LuScO3 (space group P63cm); PBE0; formation energy from the elements: -3.68 eV per atom
KSrScCl6 (space group P-31c); r2SCAN+rVV10; formation energy from the elements: -2.59 eV per atom
RbNiPu2S4 (space group Cmcm); DFT (r2SCAN); formation energy from the elements: -1.73 eV per atom
TiNbPt10 (space group C2/m); BEEF-vdW (remark: doubtful: it includes the strain energy of another functional's geometry); formation energy from the elements: -0.51 eV per atom
C3H10Cl2N2Pt (space group Pbcm); r2SCAN+rVV10; formation energy from the elements: -0.37 eV per atom
ScMn0.5Ag0.5Ge (space group P-62m), random-alloy phase; DFT (r2SCAN); formation energy from the elements: -0.63 eV per atom
TaTiN (space group P4/nmm); LAK; formation energy from the elements: -0.83 eV per atom
ordered GeS0.75Te0.25 (space group R3m); DFT (r2SCAN); formation energy from the elements: 0.01 eV per atom
Be2(NO3)3F (space group C2); r2SCAN+rVV10; formation energy from the elements: -1.10 eV per atom
La3Bi2Te (space group Immm); optPBE-vdW (remark: doubtful: it includes the strain energy of another functional's geometry); formation energy from the elements: -1.30 eV per atom
KZnBi (space group P4/nmm); DFT-PBEsol; formation energy from the elements: -0.25 eV per atom
Pd6Au5Bi (space group Immm); DFT (r2SCAN); formation energy from the elements: -0.16 eV per atom
Sc46Ta15Al47 (space group Fm-3m); DFT (r2SCAN); formation energy from the elements: -0.40 eV per atom
Ti3Co2RuSi3 (space group Cm); PET-OMat-S (machine-learned potential); formation energy from the elements: -0.37 eV per atom
CoCuAl (space group Imma); MS-PBEl (remark: doubtful: it includes the strain energy of another functional's geometry); formation energy from the elements: -0.15 eV per atom
Sc8Ru2Al (space group Imm2); DFT (r2SCAN); formation energy from the elements: -0.34 eV per atom
NbWIr2 (space group Pmmm); DFT (r2SCAN); formation energy from the elements: -0.43 eV per atom
Sc2ZrRh (space group Imm2); DFT (r2SCAN); formation energy from the elements: -0.50 eV per atom
Mn2P2O7 (manganous pyrophosphate) (space group P21/c); DFT (r2SCAN); formation energy from the elements: -2.40 eV per atom
Ag4ZnF7 (space group C2/m); DFT (r2SCAN); formation energy from the elements: -1.52 eV per atom
Sc6C2AsSe3 (space group C2/m); DFT (r2SCAN); formation energy from the elements: -1.49 eV per atom
La4V3SiO16 (space group P-4m2); r2SCAN+U; formation energy from the elements: -3.17 eV per atom
Ac6BiO12 (space group R-3); DFT (r2SCAN); formation energy from the elements: -3.07 eV per atom
Pb5S2I6 (space group C2/m); vdW-DF2; formation energy from the elements: -0.70 eV per atom